Calculated properties

PBEsol, with the gap widened to HSE06's gives Hg2CdZnS4 in I-42m, tetragonal an electronic permittivity with the gap widened to HSE06's of 6.9 and a static permittivity with the gap widened to HSE06's of 14.6.

PBEsol, with the gap widened to HSE06's predicts that zinc-blende GaP in F-43m has an electronic permittivity with the gap widened to HSE06's of 9.5 and a static permittivity with the gap widened to HSE06's of 11.6.

PBEsol, with the gap widened to HSE06's gives CsCuAu2S2 in C2/m, monoclinic an electronic permittivity with the gap widened to HSE06's of 5.1 and a static permittivity with the gap widened to HSE06's of 7.5.

PBEsol, with the gap widened to HSE06's predicts that Be2Si2As3P in C2, monoclinic has an electronic permittivity with the gap widened to HSE06's of 9.3 and a static permittivity with the gap widened to HSE06's of 10.3.